MnHf8Te6 [Pmmn] by r2SCAN+rVV10 -> distance to the convex hull 12 meV atom⁻¹, cohesion energy 5.49 eV atom⁻¹, total DOS at the Fermi energy 0.45 per eV per atom, Sommerfeld constant without mass enhancement 15.9 mJ/(mol K²), density 10.05 g cm⁻³, SOC-corrected formation energy -0.686 eV atom⁻¹
monoclinic Ga5 Mg2 [C2/m] by DFT-r2SCAN -> distance to the convex hull 103 meV atom⁻¹, cohesion energy 2.55 eV atom⁻¹, total DOS at the Fermi energy 0.32 per eV per atom, Sommerfeld constant without mass enhancement 5.32 mJ/(mol K²), density 5.22 g cm⁻³
hexagonal Co6 Ga1 Si4 Zn1 [P6/mmm] by PBEsol+DMFT -> electronic heat capacity coefficient 33.32 mJ/(mol K²)
tetragonal Mg2 Nb2 Zr1 [I4/mmm] by PBEsol+DMFT -> electronic heat capacity coefficient 12.025 mJ/(mol K²)
monoclinic Rh2 Sb2 Sr1 [C2/m] by DFT-r2SCAN -> distance to the convex hull 11 meV atom⁻¹, cohesion energy 4.33 eV atom⁻¹, total DOS at the Fermi energy 0.37 per eV per atom, Sommerfeld constant without mass enhancement 4.35 mJ/(mol K²), density 7.71 g cm⁻³, SOC-corrected formation energy -0.769 eV atom⁻¹
non-crystalline arsenic-tellurium (38 at.% As and 62 at.% Te) by r2SCAN+rVV10 (remark: a learned potential made the glass) -> vibrational contribution to the entropy at 300 K 5.71 k_B per atom, vibrational zero-point energy 20.2 meV atom⁻¹
trigonal Al3 Co1 Ni2 [P-3m1] by PBEsol+DMFT -> electronic heat capacity coefficient 12.984 mJ/(mol K²)
tetragonal Ga3 Pd1 Sn4 Sr2 [P-4m2] by DFT-r2SCAN -> distance to the convex hull 104 meV atom⁻¹, cohesion energy 3.35 eV atom⁻¹, total DOS at the Fermi energy 0.40 per eV per atom, Sommerfeld constant without mass enhancement 9.4 mJ/(mol K²), density 6.32 g cm⁻³, SOC-corrected formation energy -0.419 eV atom⁻¹
Ca3Pt3CuAs4 [Pmmm] by DFT-r2SCAN -> distance to the convex hull 53 meV atom⁻¹, cohesion energy 4.46 eV atom⁻¹, total DOS at the Fermi energy 0.23 per eV per atom, Sommerfeld constant without mass enhancement 6.1 mJ/(mol K²), density 8.21 g cm⁻³, SOC-corrected formation energy -0.926 eV atom⁻¹
alpha-SnS by r2SCAN+rVV10 -> S_vib(50 K) 12.2 J/(mol K), S_vib(100 K) 30.4 J/(mol K), S_vib(200 K) 58.0 J/(mol K), S_vib(298 K) 76.2 J/(mol K), S_vib(600 K) 110.2 J/(mol K), S_vib(1000 K) 135.4 J/(mol K); vs experiment: standard entropy = 77 J/(mol K) (298 K, marked uncertain)
cubic In2 Ir1 Li1 [Fm-3m] by DFT-r2SCAN -> distance to the convex hull 0.0 meV atom⁻¹, cohesion energy 3.78 eV atom⁻¹, total DOS at the Fermi energy 0.35 per eV per atom, Sommerfeld constant without mass enhancement 3.28 mJ/(mol K²), density 10.47 g cm⁻³, SOC-corrected formation energy -0.397 eV atom⁻¹
orthorhombic Ca2 Cu1 Sb2 [Cmc2_1] by r2SCAN+rVV10 -> distance to the convex hull 96 meV atom⁻¹, cohesion energy 3.64 eV atom⁻¹, total DOS at the Fermi energy 0.51 per eV per atom, Sommerfeld constant without mass enhancement 6.00 mJ/(mol K²), density 4.83 g cm⁻³, SOC-corrected formation energy -0.815 eV atom⁻¹
orthorhombic In1 Pd2 [Pnma] by DFT-r2SCAN -> distance to the convex hull 0.0 meV atom⁻¹, cohesion energy 4.10 eV atom⁻¹, total DOS at the Fermi energy 0.40 per eV per atom, Sommerfeld constant without mass enhancement 2.85 mJ/(mol K²), density 10.98 g cm⁻³
tetragonal Ca1 Cu2 Sc1 [P4/mmm] by DFT-r2SCAN -> distance to the convex hull 50 meV atom⁻¹, cohesion energy 3.62 eV atom⁻¹, total DOS at the Fermi energy 0.78 per eV per atom, Sommerfeld constant without mass enhancement 7.36 mJ/(mol K²), density 4.54 g cm⁻³
hexagonal Bi2 Mo1 Zr6 [P-62m] by DFT-r2SCAN -> distance to the convex hull 14 meV atom⁻¹, cohesion energy 5.22 eV atom⁻¹, total DOS at the Fermi energy 0.59 per eV per atom, Sommerfeld constant without mass enhancement 12.51 mJ/(mol K²), density 8.57 g cm⁻³, SOC-corrected formation energy -0.271 eV atom⁻¹
tetragonal Al2 Cu1 Pd1 [P4/mmm] by DFT-r2SCAN -> distance to the convex hull 19 meV atom⁻¹, cohesion energy 4.36 eV atom⁻¹, total DOS at the Fermi energy 0.20 per eV per atom, Sommerfeld constant without mass enhancement 1.84 mJ/(mol K²), density 6.84 g cm⁻³
orthorhombic Ba3 Ca1 O12 Ru4 [Amm2] by PBEsol+DMFT -> electronic heat capacity coefficient 119.02 mJ/(mol K²)
monoclinic Bi2 In8 Sn3 [C2/m] by DFT-r2SCAN -> distance to the convex hull 99 meV atom⁻¹, cohesion energy 2.51 eV atom⁻¹, total DOS at the Fermi energy 0.47 per eV per atom, Sommerfeld constant without mass enhancement 14.4 mJ/(mol K²), density 7.56 g cm⁻³, SOC-corrected formation energy 0.072 eV atom⁻¹
parkerite-type Rh3Bi2Se2 by DFT-r2SCAN -> distance to the convex hull 41 meV atom⁻¹, cohesion energy 4.07 eV atom⁻¹, total DOS at the Fermi energy 0.41 per eV per atom, Sommerfeld constant without mass enhancement 6.79 mJ/(mol K²), density 9.89 g cm⁻³, SOC-corrected formation energy -0.319 eV atom⁻¹
monoclinic Mo1 Ta6 W3 [P2_1/m] by DFT-r2SCAN -> distance to the convex hull 21 meV atom⁻¹, cohesion energy 7.82 eV atom⁻¹, total DOS at the Fermi energy 0.88 per eV per atom, Sommerfeld constant without mass enhancement 20.8 mJ/(mol K²), density 16.93 g cm⁻³, SOC-corrected formation energy -0.093 eV atom⁻¹
Ba2Sr6Ag [Fm-3m] by DFT-r2SCAN -> distance to the convex hull 13 meV atom⁻¹, cohesion energy 2.03 eV atom⁻¹, total DOS at the Fermi energy 1.09 per eV per atom, Sommerfeld constant without mass enhancement 23.22 mJ/(mol K²), density 3.03 g cm⁻³
monoclinic Bi2 S1 Te2 [P2_1/m] by r2SCAN+rVV10 -> isochoric heat capacity CV at T = 50 K 71.5 J/(mol K), isochoric heat capacity CV at T = 100 K 102.0 J/(mol K), isochoric heat capacity CV at T = 200 K 117.5 J/(mol K), isochoric heat capacity CV at T = 298 K 121.5 J/(mol K), isochoric heat capacity CV at T = 600 K 124.0 J/(mol K), isochoric heat capacity CV at T = 1000 K 124.5 J/(mol K)
cubic Ba2 O6 Sc1 V1 [Fm-3m] by DFT-r2SCAN -> isochoric heat capacity CV at T = 50 K 37 J/(mol K), isochoric heat capacity CV at T = 100 K 94 J/(mol K), isochoric heat capacity CV at T = 200 K 169 J/(mol K), isochoric heat capacity CV at T = 298 K 204 J/(mol K), isochoric heat capacity CV at T = 600 K 236 J/(mol K), isochoric heat capacity CV at T = 1000 K 244 J/(mol K)
monoclinic As2 Bi1 S3 Y6 [C2/m] by DFT-r2SCAN -> distance to the convex hull 50 meV atom⁻¹, cohesion energy 5.37 eV atom⁻¹, total DOS at the Fermi energy 0.34 per eV per atom, Sommerfeld constant without mass enhancement 9.6 mJ/(mol K²), density 5.69 g cm⁻³, SOC-corrected formation energy -1.896 eV atom⁻¹